When monoclinic Au3Pd2Ti (space group P21/m, No. 11) is calculated with r2SCAN, the N(E_F) including spin-orbit coupling is 0.46 per eV per atom.
We ran r2SCAN+U on rhombohedral RbVS2O8 (space group R-3, No. 148) and found that its rms displacement of O along c at 298 K is 0.136 Å and its rms displacement of O perpendicular to c at 298 K is 0.108 Å.
When monoclinic ordered Sr1.25Ca0.75Si (space group Pm, No. 6) is calculated with r2SCAN+rVV10, the shear modulus is 24 GPa and the E is 59 GPa.
We ran r2SCAN on Eu3Pd4As4 (space group Pmmm) and found that its logarithmic volume derivative of the magnetic moment is 0.04 and its incompressibility K is 87.1 GPa.
When triclinic SnSb2Se5 (space group P1, No. 1) is calculated with r2SCAN+rVV10, the B_0 is 12 GPa.
When orthorhombic strontium zinc oxysulfide (SrZnOS) (space group Cmc21, No. 36) is calculated with r2SCAN, the constant-volume specific heat (Cv, 298 K) is 0.438 kJ/(kg K).
We ran rev-vdW-DF2 on orthorhombic ordered VS0.5Se1.5 (space group Pmn21, No. 31) and found that its magnetic moment per atom is 0.2 μ_B/atom.
When rhombohedral AlZnAsTe (space group R3m, No. 160) is calculated with r2SCAN, the calculated E_g is 1.6 eV.
When elpasolite-type AlNaRb2F6 is calculated with DD-PBE0, the calculated widest gap in the density of states around E_F is 12.93 eV and the calculated HOMO-LUMO gap is 12.93 eV.
When monoclinic Ga3Sc5 (space group C2/m, No. 12) is calculated with r2SCAN, the average Sc Bader charge is 1.31 e and the average Ga Bader charge is -2.18 e.
When P63mc CdS(10-10) on I4/mmm Ba2ZnN2(001), fit 2 is calculated with r2SCAN+rVV10, the work of separation W_sep is 1.06 J m-2, the shortest film–substrate distance is 2.10 Å and the interface dipole potential step ΔV is 2.64 eV.
When trigonal Ga2Nb3HfN2 (space group P3m1, No. 156) is calculated with r2SCAN+rVV10, the calculated E_g is 0.0 eV.